Formula; Symmetry; Case; Functional; Remark; Result
In₂SnTe; No. 122; n-type conduction; r2SCAN+SOC; The undoped crystal's own electrons and holes change the coefficient by 10 μV/K or more up to 10¹⁸ per cm³ at 600 K and up to 10¹⁹ at 900 K, and the second set's often at heavier doping and lower temperature too. Those values hang on the gap, and on giving electrons and holes the same relaxation time. r2SCAN usually makes a gap too narrow. HSE06 gives these bands a gap of 0.19 eV; "300 K Seebeck coefficient when doped to 1e+18 carriers per cubic centimeter -65 uV/K; 300 K Seebeck coefficient when doped to 1e+19 carriers per cubic centimeter -34 uV/K"
La3BiTe3; R-3; electrons; HSE06+SOC; -; "300 K Seebeck coefficient when doped to 1e+18 carriers per cubic centimeter -437 uV/K; 300 K Seebeck coefficient when doped to 1e+19 carriers per cubic centimeter -246 uV/K; 300 K Seebeck coefficient when doped to 1e+20 carriers per cubic centimeter -93 uV/K; 300 K Seebeck coefficient when doped to 1e+21 carriers per cubic centimeter -34 uV/K"
monoclinic BaBiO3; C2/m; electrons; r2SCAN+SOC; The undoped crystal's own electrons and holes change the coefficient by 10 μV/K or more up to 10¹⁸ per cm³ at 300 K, up to 10¹⁹ at 600 K and up to 10²⁰ at 900 K, and the second set's often at heavier doping and lower temperature too. Those values hang on the gap, and on giving electrons and holes the same relaxation time. r2SCAN usually makes a gap too narrow. HSE06 gives these bands a gap of 0.59 eV; "300 K Seebeck coefficient when doped to 1e+18 carriers per cubic centimeter -320 uV/K; 300 K Seebeck coefficient when doped to 1e+19 carriers per cubic centimeter -191 uV/K; 300 K Seebeck coefficient when doped to 1e+20 carriers per cubic centimeter -71 uV/K"
double perovskite Ba₂ScSbO₆; -; n-type conduction; r2SCAN+SOC; -; "300 K Seebeck coefficient when doped to 1e+18 carriers per cubic centimeter -518 uV/K; 300 K Seebeck coefficient when doped to 1e+19 carriers per cubic centimeter -322 uV/K; 300 K Seebeck coefficient when doped to 1e+20 carriers per cubic centimeter -142 uV/K; 300 K Seebeck coefficient when doped to 1e+21 carriers per cubic centimeter -38 uV/K"